First-principles data

When RbKPtP2 [#63] is calculated with r²SCAN+rVV10 shifted to the HSE06 gap, the refractive index at long wavelengths is 2.87, the electronic permittivity is 8.21, the refractive index at 589 nm is 3.27, the birefringence at long wavelengths is 0.815, the birefringence at 589 nm is 0.812 and the onset of direct absorption at 1 per μm is 1.31 eV.